Calculated properties

* Mg₂Hf₃Ta₂N₈H₂ (R-3m): r2SCAN energy relative to competing phases 37 meV/atom
* Zn₂HfTiN₄ (Pc): r2SCAN energy relative to competing phases 29 meV/atom
* AuScTe₃ (P1): r²SCAN+rVV10 energy relative to competing phases 41 meV/atom, cohesive energy 3.83 eV atom⁻¹, electronic DOS g(EF) 0.24 per eV per atom
* NbPO₅ (C2/c): r2SCAN energy relative to competing phases 201 meV/atom